First-principles data

r²SCAN run on CsZnPO4 (space group Pna21) finished: average Bader volume of Cs = 35.6 Å^3, average Bader volume of Zn = 10.8 Å^3, average Bader volume of P = 2.8 Å^3, average Bader volume of O = 16.6 Å^3
r²SCAN run on intermetallic Y2AgAu (space group Fm-3m) finished: average Bader volume of Y = 16.3 Å^3, average Bader volume of Ag = 28.1 Å^3, average Bader volume of Au = 32.7 Å^3
r²SCAN run on Y3Co6Ga2 (space group Im-3m) finished: average Bader volume of Y = 16.2 Å^3, average Bader volume of Co = 14.8 Å^3, average Bader volume of Ga = 18.1 Å^3
r²SCAN run on VW2Ru9 (space group P4/mmm) finished: average Bader volume of V = 9.2 Å^3, average Bader volume of W = 13.1 Å^3, average Bader volume of Ru = 14.6 Å^3
r²SCAN run on CrV3Se6 (space group P-1) finished: average Bader volume of Cr = 10.9 Å^3, average Bader volume of V = 10.5 Å^3, average Bader volume of Se = 27.0 Å^3
r²SCAN run on Li2SrTiO4 (space group P3121) finished: average Bader volume of Li = 3.0 Å^3, average Bader volume of Sr = 16.9 Å^3, average Bader volume of Ti = 8.3 Å^3, average Bader volume of O = 16.8 Å^3
r²SCAN run on Ca3NiGe3 (calcium nickel germanide) (space group C2/m) finished: average Bader volume of Ca = 14.4 Å^3, average Bader volume of Ni = 18.6 Å^3, average Bader volume of Ge = 30.0 Å^3
r²SCAN run on intermetallic Sc2TiIn (space group Cmcm) finished: average Bader volume of Sc = 14.0 Å^3, average Bader volume of Ti = 22.7 Å^3, average Bader volume of In = 36.4 Å^3
r²SCAN run on intermetallic V3MnFe (space group C2/m) finished: average Bader volume of V = 11.0 Å^3, average Bader volume of Mn = 14.1 Å^3, average Bader volume of Fe = 14.2 Å^3
r2SCAN+rVV10 run on Li3VS4 (lithium vanadium sulfide) (space group P-43m) finished: average Bader volume of Li = 3.7 Å^3, average Bader volume of V = 9.6 Å^3, average Bader volume of S = 40.7 Å^3
r²SCAN run on Sr3GaAlGe2 (space group Imm2) finished: average Bader volume of Sr = 21.7 Å^3, average Bader volume of Ga = 29.2 Å^3, average Bader volume of Al = 17.9 Å^3, average Bader volume of Ge = 41.4 Å^3
r²SCAN run on Nb2NiSi2 (niobium nickel silicide) (space group Immm) finished: average Bader volume of Nb = 14.3 Å^3, average Bader volume of Ni = 13.3 Å^3, average Bader volume of Si = 14.4 Å^3
r²SCAN run on intermetallic Cu2Au4ZnIn (space group R-3m) finished: average Bader volume of Cu = 11.7 Å^3, average Bader volume of Au = 19.7 Å^3, average Bader volume of Zn = 10.9 Å^3, average Bader volume of In = 14.9 Å^3
r²SCAN run on Pr2MgPtO6 (praseodymium magnesium platinum oxide) (space group P21/c) finished: average Bader volume of Pr = 16.5 Å^3, average Bader volume of Mg = 4.4 Å^3, average Bader volume of Pt = 12.0 Å^3, average Bader volume of O = 12.3 Å^3
r²SCAN run on intermetallic Mg3Ag2In3 (space group R32) finished: average Bader volume of Mg = 7.2 Å^3, average Bader volume of Ag = 28.4 Å^3, average Bader volume of In = 30.5 Å^3
r2SCAN+rVV10 run on intermetallic Ba6Pt2Au (space group P-31m) finished: average Bader volume of Ba = 46.7 Å^3, average Bader volume of Pt = 43.2 Å^3, average Bader volume of Au = 46.9 Å^3